{"formula": "potassium hexabromoosmate(IV)", "sg": "C2/m", "case": "(110) slab, 11.7 Å film", "xc": "PBEsol", "calculated band gap [eV]": 0.00}
{"formula": "nickel protactinium ruthenium oxide Ni₂PaRuO₈", "sg": "Cmmm", "xc": "HSE06", "calculated least direct gap [eV]": 0.34}
{"formula": "lanthanum nickel tin germanide La₃NiSn₃Ge₂", "sg": "P6̄2m", "case": "tin-119 Mössbauer spectra", "xc": "r2SCAN", "isomer shift against CaSnO3 or SnO2 (Sn) [mm/s]": 2.13, "quadrupole splitting (Sn) [mm/s]": 1.13, "field gradient Vzz (Sn) [×10²¹ V/m²]": -12.4, "field gradient's asymmetry (Sn)": 0.79}
{"formula": "yttrium iron silicide Y₂Fe₃Si₄", "sg": "Cmcm", "case": "double counting: fixed, bands: pbesol, kelvin: 600", "xc": "PBEsol+DMFT at 600 K with a fixed double counting, paramagnetic", "paramagnet's gap by DMFT [eV]": 0.0, "mass enhancement by DMFT": 2.40, "electronic heat capacity coefficient γ by DMFT, per formula unit [mJ/(mol K²)]": 59.7, "paramagnet's largest lasting local moment along one axis by DMFT [μB]": 1.22, "largest instantaneous local moment along one axis by DMFT [μB]": 2.07}
{"formula": "NaZr₂AsTe₂", "sg": "R3̄m", "xc": "r2SCAN+rVV10", "calculated band gap with spin-orbit coupling [eV]": 0.00}
{"formula": "β-As2Te3", "sg": "R-3m", "case": "Te vacancy, site 6c at 0 0 0.22, in the growth that favours it most", "xc": "r2SCAN+rVV10 with HSE06 band edges", "remark": "further charges may be stable", "formation energy with Fermi level in mid gap [eV]": 0.73}
{"formula": "Hf-Mo-Fe compound HfMoFe₄", "sg": "F4̄3m", "xc": "r2SCAN", "permittivity at 633 nm (ε1)": -2.1, "permittivity at 633 nm (ε2)": 30}
{"formula": "Y-Ru-Zn compound YRuZn₂", "sg": "I4/mmm", "xc": "r2SCAN", "lattice constant a [Å]": 4.045, "lattice constant c [Å]": 8.188}